Computed values

cinnabar-type HgSe [P3221] was studied in PBE+D3(BJ), where its unit cell volume equals 155.6 Å³ and its number of formula units Z equals 3.

Within SevenNet-0 (machine-learned potential), PbSiO4 [I-4, No. 82] is found to have a volume of the unit cell of 237.3 Å³ and a number of atoms in the cell of 12.

CaMnF6 [R-3m, No. 166] was studied in PET-OMat-S (machine-learned potential), where its volume of the unit cell (hexagonal axes) equals 292.7 Å³ and its number of formula units Z equals 3.

Pt2GeSi [Pmn21, No. 31] was studied in PW91, where its unit cell volume equals 131.1 Å³, its number of formula units Z equals 2 and its volume per atom equals 16.38 Å³.